| Formula | Symmetry | Method | ρ × λ (worst axis) [×10⁻¹⁶ Ω m²] |
|---|---|---|---|
| Pt3Ni2Sr | #191 | DFT-r2SCAN | 20.5 |